{"formula": "C11H12ClNO3", "sg": "P-1, #2", "xc": "r²SCAN+rVV10", "average Bader volume of C [Å³]": 8.9, "average Bader volume of H [Å³]": 6.3, "average Bader volume of O [Å³]": 15.3, "average Bader volume of N [Å³]": 7.1, "average Bader volume of Cl [Å³]": 30.3}
{"formula": "KPu2S6", "sg": "Immm", "xc": "DFT (r2SCAN)", "computed E_g (with SOC) [eV]": 0.00}
{"formula": "(11-20)-oriented AsIn4N3 surface", "sg": "P3m1, #156", "case": "5.5 Å film", "xc": "DFT (PBEsol)", "surface energy γ [J m-2]": 0.87}
{"formula": "AlH5Mg", "sg": "C2221, #20", "xc": "DFT (r2SCAN)", "energy separation ΔE to the next valence band [eV]": 0.23}
{"formula": "AgAlLiSc", "sg": "F-43m, #216", "xc": "MACE-MPA-0 (machine-learned potential)", "bulk modulus B_0 [GPa]": 70}
{"formula": "GaIr5Sc4", "sg": "P4/mmm, #123", "xc": "DFT (r2SCAN)", "Sc 3d projected DOS at the Fermi level (states/eV per Sc atom)": 0.047, "Ir 5d projected DOS at the Fermi level (states/eV per Ir atom)": 0.28, "Ga 4s projected DOS at the Fermi level (states/eV per Ga atom)": 0.028, "Ga 4p projected DOS at the Fermi level (states/eV per Ga atom)": 0.10}
{"formula": "In6Li6Mg6SeTe17", "sg": "P1, #1", "xc": "hybrid DFT (HSE06)", "computed smallest valence-to-conduction band separation at the same k-point [eV]": 2.25, "computed E_g (with SOC) [eV]": 2.01}
{"formula": "Am6O12V", "sg": "R-3, #148", "xc": "DFT (r2SCAN)", "D(E_F) [per eV per atom]": 0.49}
{"formula": "NaZnPO4", "sg": "P21/c", "case": "Zn vacancy", "xc": "hybrid DFT (HSE06)", "transition level ε(2-/-) measured from the VBM [eV]": 1.50, "transition level ε(2-/-) measured down from the CBM [eV]": 4.37}
{"formula": "HgxZn1−xSe (x = 0.125)/zinc selenide on a (001) GaAs substrate", "xc": "HSE06 with spin–orbit coupling", "conduction band discontinuity ΔE_c (positive if higher in the second layer) [eV]": 0.317, "valence band discontinuity ΔE_v (positive if higher in the first layer) [eV]": 0.154, "computed E_g(first layer) [eV]": 1.847, "computed E_g(second layer) [eV]": 2.318}
{"formula": "(2-1-12)-oriented N2OTi6 surface", "sg": "P-31m, #162", "xc": "DFT (r2SCAN)", "surface energy γ [J m-2]": 2.33}
{"formula": "AuBa2O3", "sg": "Immm, #71", "xc": "DFT (PBEsol)", "lowest optical phonon frequency at Γ (imaginary shown as negative) [cm-1]": 79.56}
{"formula": "(001)-oriented AsFe2LaN surface", "sg": "Cmcm, #63", "case": "top layer Fe, then N and, on the other side, top layer LaAs, then Fe", "xc": "DFT (r2SCAN)", "average surface energy of the two slab faces [J m-2]": 1.47, "isotropic part of the mean tensile surface stress [N/m]": 1.2}
{"formula": "Y2AgAuS4", "sg": "P-6m2", "xc": "r²SCAN+rVV10", "m* of holes parallel to the (001) plane [m_0]": 0.79, "hole effective mass along c [m_0]": 0.57}
{"formula": "β-O7P2Sn2", "sg": "P-1, #2", "xc": "DFT (r2SCAN)", "avg. on-site spring constant k of Sn [N/m]": 165, "avg. on-site spring constant k of P [N/m]": 993, "avg. on-site spring constant k of O [N/m]": 343}
{"formula": "InNaO6Si2 pyroxene", "xc": "DFT (r2SCAN)", "Frohlich constant for electrons": 2.11, "polaron binding energy for electrons [meV]": 146, "polaron mass for electrons [m_0]": 0.66, "hole Fröhlich coupling constant": 5.71, "mean energy of the longitudinal polar phonons [meV]": 67}